DFT results

RbW3Cl9 (P-3); r2SCAN+U and HSE06; band center of the strongest IR absorption: 263 cm⁻¹; intensity of the strongest IR band: 285 km/mol; sum of IR intensities: 1026 km/mol; maximum polar-mode LO frequency ω_LO: 327 cm⁻¹
Sc4Ni3Zn (P4/mmm), (001) slab, NiZn-terminated, with 2 Sc beneath; r²SCAN; vacuum work function: 4.16 eV
V3O5 (P-1); r2SCAN+U; rms displacement of V along the a axis at 298 K: 0.058 Å; b-axis RMS displacement of V at 298 K: 0.058 Å; 298 K rms displacement ⟨u_c²⟩^(1/2) of vanadium atoms: 0.059 Å; rms displacement of O along the a axis at 298 K: 0.068 Å; b-axis RMS displacement of O at 298 K: 0.071 Å; 298 K rms displacement ⟨u_c²⟩^(1/2) of oxygen atoms: 0.072 Å
Mo2MnB2 (P4/mbm), (100) slab, B-terminated, with Mo beneath; r²SCAN; vacuum work function: 4.43 eV